DFT results

HfZrSn2S8 [I-4m2], (100) surface, 12.5 Å film by HSE12 => computed smallest direct gap 1.856 eV
NiO8Rh3Sb [#166], ion: Cu, by: interstitial, directions: 1 by a learned potential (on structures that it relaxed and DFT didn't) => lowest barrier to long-range interstitial Cu migration from a machine-learned interatomic potential 1.98 eV
H4PtRa2 [#139] by r2SCAN => E_f -0.61 eV per atom
arsenic trisulfide (As2S3) [#31], constrained to the P2S3 lattice by rVV10 => min. optical phonon freq. at Γ (imag. as negative) 35.86 cm^-1
AsCdCs [#129] by r²SCAN+rVV10 => convex hull distance ΔE_hull 0.0 meV per atom, E_coh per atom 2.29 eV per atom, density 5.75 g cm⁻³
B8 aluminum phosphide by WC => DOS near EF (about ±0.2 eV) 0.162 states/eV per atom, mean magnitude of the group velocity on the Fermi surface 6.170 10⁵ m/s
SSeTi [#10] by r²SCAN+rVV10 => titanium 3d occupation number per atom 2.6, normalized first moment of the occupied Ti 3d projected density of states about EF -3.19 eV, selenium 4p occupation number per atom 4.4, normalized first moment of the occupied Se 4p projected density of states about EF -2.87 eV, sulfur 3p occupation number per atom 4.6, normalized first moment of the occupied S 3p projected density of states about EF -3.26 eV
Sn3HfSSe7 [Cm] by rVV10 => bulk modulus B 32 GPa
TaNbMo6 [Amm2] by r2SCAN => principal component of the electric field gradient at the tantalum site -4.11 ×10²¹ V/m², EFG asymmetry parameter η at the Ta site 0.62, magnitude of CQ(Ta) 315 MHz, highest-frequency Ta NQR line 64.7 MHz, principal component of the electric field gradient at the niobium site -1.23 ×10²¹ V/m², EFG asymmetry parameter η at the Nb site 0.42
Ag5Zn [P-6m2] by PBEsol => average volume per atom 16.2 Å^3/atom
Ba6RhPtAg [P-31c] by r2SCAN => average QTAIM charge of Ba 0.88 e, average QTAIM charge of Rh -1.92 e, average QTAIM charge of Pt -1.80 e, average QTAIM charge of Ag -1.48 e
AuCdSc2 [#123] by PBEsol => bulk modulus B 93 GPa
Co2Ga2Sn [#164] by r2SCAN (remark: The state that began with all its spins parallel has lost its moments, and lies 4.9 meV per spin above this order in r2SCAN, which is far less than parallel spins do in the model. So its spins don't follow the model, and none of these values can be relied on) => T_MFA 132 K, bandwidth of spin-wave excitations 252 meV, maximum spin-wave velocity 63 km s⁻¹
niobium tetrachloride (NbCl4) [#12] by HSE06 => computed E_gap 2.02 eV
sodium hydrogen selenide (NaHSe) [#11] by HSE06 => effective mass of electrons 0.28 m_0
GaAlGe [F-43m] by r2SCAN => gallium 4s occupation number per atom 1.3, normalized first moment of the occupied Ga 4s projected density of states about EF -5.43 eV, gallium 4p occupation number per atom 1.7, normalized first moment of the occupied Ga 4p projected density of states about EF -4.18 eV, aluminum 3p occupation number per atom 2.0, normalized first moment of the occupied Al 3p projected density of states about EF -5.06 eV
AgMgRhY [#216] by r2SCAN (remark: metallic, and in good metals electrons carry most of the heat) => B/G 4.23, speed of sound (longitudinal) 4.15 km s⁻¹, transverse sound velocity 1.76 km s⁻¹, average speed of sound 1.99 km s⁻¹, T_Debye 221 K, lower limit of lattice thermal conductivity 0.59 W/(m·K)
Br4CrCs2Hg2 [#139] by r²SCAN+rVV10 => magnitude of the spin contribution to the chromium magnetic moment in the presence of SOC 3.43 Bohr magnetons
BiSF [P63mc] by rev-vdW-DF2 => directional harmonic mean hole mass ⟨1/mh*⟩⁻¹ 0.714 m_0, Hill shear modulus 17.05 GPa, Young's modulus (Voigt–Reuss–Hill average) 46.33 GPa, C11 99.12 GPa, C12 44.11 GPa
Co8Ta [#139] by PBEsol => DOS near EF (about ±0.2 eV) 1.144 states/eV per atom, spin polarization around the Fermi energy -59.82 %, Hill shear modulus 112.8 GPa, Young's modulus (Voigt–Reuss–Hill average) 293.0 GPa, C11 409.9 GPa, C12 117.9 GPa
LiPdSiY [#216] by AM05 => E_f -0.73 eV per atom
Co3Se8 [#148] by r2SCAN => average volume per atom 18.1 Å^3/atom
Au2F8Sn [#2] by r²SCAN + SOC (remark: The undoped crystal's own electrons and holes change the coefficient by 10 μV/K or more up to 10¹⁸ per cm³ at 900 K, and the second set's often at heavier doping and lower temperature too. Those values hang on the gap, and on giving electrons and holes the same relaxation time. r2SCAN usually makes a gap too narrow. HSE06 gives these bands a gap of 3.03 eV; The holes are so heavy that they may hop rather than move in bands, which the calculation assumes) => thermoelectric power of the undoped crystal at 900 K -816 μV/K
H6MgNaRh [#216] by r2SCAN => average volume per atom 8.7 Å^3/atom
2H-SiC [P63mc], +2.4% biaxial strain in the (11-20) plane by Tersoff (force field) => E_strain 19.11 meV per atom, mean biaxial stress (tension positive) 12.62 GPa
EuS2Tl [#166], neutral europium vacancy (VEu), Eu-rich by r²SCAN+rVV10 => formation energy before relaxation 8.54 eV, ΔM_tot 6.3 Bohr magnetons
Ag4Rh [#87], uniaxial [001] strain of -1.2% by r2SCAN => min. optical phonon freq. at Γ (imag. as negative) 106.2 cm^-1
monoclinic gallium oxide, tin–chlorine complex (SnGa–ClO) by r2SCAN => ΔE relative to the closest pair (lowest found, q = +2, d = 3.53 Å) -0.54 eV, ΔE relative to the closest pair (lowest found, q = +2, d = 3.65 Å) -0.60 eV, ΔE relative to the closest pair (lowest found, q = +2, d = 4.4 Å) -0.45 eV
Ag4AlBaMg2 [#166] by r2SCAN => first-neighbor distance r(Ag–Al) 2.64 Å, first-neighbor distance r(Mg–Ag) 2.75 Å, first-neighbor distance r(Ba–Ag) 3.54 Å
MnNb2N3 [P63/mcm] by r2SCAN => net spin moment 0.00 μ_B/atom
Cu2GaZr [#194], niobium replacing zirconium (NbZr), substitution level 1/8 by BEEF-vdW => DOS near EF (about ±0.4 eV) 0.441 states/eV per atom
Ag2Cs3F9Zn [#123] by r2SCAN => Im ε_inter at ħω = 3 eV 0.06, Im ε_inter at ħω = 5 eV 0.04